Calculated properties

## LaTeS (P4/nmm)
r²SCAN+rVV10 results
mean Bader effective charge Q<sub>B</sub> of La: 1.83 e
mean Bader effective charge Q<sub>B</sub> of Te: -0.50 e
mean Bader effective charge Q<sub>B</sub> of S: -1.33 e

## Ni2SiO4 (Fd-3m), temperature: 300
HSE06 results
fraction of the scattering of heat-carrying phonons arising from four-phonon (4ph) processes in an HSE06 Boltzmann transport calculation at 300 K: 2.9 %
MFP below which phonons contribute 50% of κ<sub>lat</sub> at 300 K (HSE06, BTE): 115.4 nm
increase in lattice thermal conductivity on isotopic purification at 300 K (HSE06): 2.5 %

## Rb<sub>2</sub>MnTe<sub>2</sub> (rubidium manganese telluride) (Ibam), 300 K
r²SCAN+rVV10 results
median group velocity v<sub>g</sub> of the heat carriers in the direction of maximum thermal conductivity: 1.2 km/s
median lifetime of phonons carrying heat along the best-conducting direction: 8.4 ps

## CaAg2(SeO3)2 (C2/m)
r²SCAN results
Se-site V<sub>zz</sub>: -32.9 ×10²¹ V/m²
η<sub>Q</sub>(Se): 0.11

## LiTbGe (lithium terbium germanide) (P-62m), dilute In impurity
r²SCAN results
remark: it replaces Ge
volume change: 9.2 Å³ per solute atom

## P21/c La2Si2O7(011) on P21/c LaTaO4(100)
r²SCAN+rVV10 results
ideal work of separation (W<sub>sep</sub>): 1.69 J m-2
shortest nearest-neighbor distance across the interface: 2.31 angstrom
interface dipole barrier: -2.11 eV

## Hf<sub>8</sub>InGaC<sub>4</sub>Te<sub>2</sub> (Imm2)
MACE-MPA-0 (machine-learned potential) results
modulus of rigidity (Hill average): 86.03 GPa
Young's modulus (Voigt–Reuss–Hill average): 217.7 GPa
frequency of the highest optical mode at Γ in the computed cell: 488.0 1/cm
energy relative to the composition-weighted average of Hf<sub>4</sub>GaC<sub>2</sub>Te and Hf<sub>4</sub>InC<sub>2</sub>Te in their P-6m2 forms: 8.313 meV/atom
polycrystalline Poisson's ratio ν (Hill average): 0.266
longitudinal sound speed in the polycrystalline material: 4.846 km/s

## cuprosklodowskite (CuU<sub>2</sub>Si<sub>2</sub>O<sub>10</sub>(OH)<sub>2</sub>·6H<sub>2</sub>O)
r²SCAN results
magnetic moment: 0.03 μ_B/atom

## β-copper pyroarsenate
r²SCAN+U results
As–O nearest-neighbor distance: 1.66 angstrom
Cu–O nearest-neighbor distance: 1.93 angstrom

## Ba<sub>2</sub>MnB<sub>6</sub>O<sub>12</sub> (R-3)
r²SCAN+U results
average on-site IFC (Ba): 95 N/m
average on-site IFC (Mn): 127 N/m
average on-site IFC (B): 652 N/m
average on-site IFC (O): 391 N/m

## Sn<sub>5</sub>GeSi<sub>3</sub>C (Cm), at p = 1.5 GPa
optB88-vdW results
atomic volume: 25.4 Å³/atom

## Ca<sub>2</sub>In<sub>2</sub>S<sub>5</sub> (calcium indium sulfide) (P-3m1)
HSE06 results
calculated E<sub>g</sub>: 1.65 eV

## Ti<sub>8</sub>GeSb<sub>2</sub> (C2/m)
r²SCAN results
mean Bader basin volume V<sub>Bader</sub> of Ti: 14.2 Å3
mean Bader basin volume V<sub>Bader</sub> of Ge: 22.9 Å3
mean Bader basin volume V<sub>Bader</sub> of Sb: 27.7 Å3

## CaMg<sub>2</sub>Y<sub>3</sub>Te<sub>3</sub>Se<sub>3</sub> (Cm)
GGA-PBEsol results
atomic volume: 25.1 Å³/atom

## Cu<sub>15</sub>Ge<sub>4</sub> (copper germanide) (I-43d), (110) slab
r²SCAN results
surface energy σ: 1.36 J m-2

## intermetallic Ba<sub>2</sub>MgBi<sub>2</sub> (Cmc2<sub>1</sub>), (010) slab, Ba termination above Bi
r²SCAN+rVV10 results
mean tensile surface stress (τ<sub>11</sub> + τ<sub>22</sub>)/2: 0.0 N/m

## cubic cadmium sulfide (110) deposited on tetragonal InGaP<sub>2</sub>(100) [zincblende (110)], fit 3
r²SCAN+rVV10 results
remark: this method missed its lab check
VBM of the film relative to the substrate: -1.03 eV
CBM of the film relative to the substrate: -0.89 eV

## TlHClBr (Cm), (010) slab, 7.5 Å thick layer
HISS results
surface electron affinity χ: 2.46 eV

## Mg<sub>2</sub>Cd<sub>3</sub>TeS<sub>4</sub> (I-4m2), hole trapped by its own lattice distortion
r²SCAN+rVV10 results
remark: no self-trapped carrier was found
trapping energy: 0.00 eV

## Mo<sub>2</sub>TiS<sub>6</sub> (molybdenum titanium sulfide) (P-31m), in the Hf<sub>2</sub>TiS<sub>6</sub> lattice
r²SCAN+rVV10 results
magnetic moment: 0.44 μ_B/atom

## intermetallic YPd<sub>2</sub>Zn<sub>2</sub> (I4/mmm)
r²SCAN results
DOS(E<sub>F</sub>): 0.44 per eV per atom

## intermetallic ZrRhCu (Cmcm)
r²SCAN results
formation energy from the elements: -0.58 eV/atom

## InGaSe<sub>2</sub> (indium gallium selenide) (R3m)
HSE06 results
calculated E<sub>g</sub>: 0.00 eV

## calcite-type gallium borate
GGA-PBEsol results
formation energy from the elements: -2.20 eV/atom

## Pt2SeS (P-4m2)
HSE06 + SOC results
intrinsic thermopower at 900 K with a scattering rate proportional to the density of states: -500 μV K⁻¹

## AgCdInS<sub>3</sub> (silver cadmium indium sulfide) (C222)
r²SCAN+rVV10 results
shear modulus of elasticity: 15 GPa
Young's modulus: 41 GPa

## Co4AgRu5 (P4/mmm)
SevenNet-0 (machine-learned potential) results
atomic volume: 12.9 Å³/atom

## NbAg4 (I4/m)
r²SCAN+SOC results
atomic volume: 17.2 Å³/atom

## Mg<sub>3</sub>Ni<sub>3</sub>MnO<sub>8</sub> (magnesium nickel manganese oxide) (C2/m)
r²SCAN+U results
maximum local moment m<sub>max</sub>: 2.65 Bohr magnetons
saturation magnetisation μ_0M_s: 0.08 T
FM stabilisation energy against the most favourable competing order: -64 meV per magnetic atom

## LaAgSb<sub>2</sub> (lanthanum silver antimonide) (P4/nmm)
PBEsol + SOC results
resistivity temperature coefficient α at 300 K: 0.35 % per K
resistivity ρ at T = 77 K: 5.7 micro-ohm cm
electrical resistivity ρ at 300 K of a 8 nm wire oriented along the most favourable of the three axes: 46 micro-ohm cm
current-weighted carrier mean free path ℓ (300 K): 9.5 nm
Drude scattering time τ at 300 K: 11 fs
κ<sub>e</sub> (Wiedemann–Franz, 300 K): 26 W/m-K

## BiCm<sub>3</sub>Sn<sub>4</sub>O<sub>14</sub> (R-3m)
r²SCAN results
electron effective mass m*: 0.47 m0

## VMn2Si6 (C222)
r²SCAN results
maximum ρλ over the transport axes: 231 ×10⁻¹⁶ Ω m²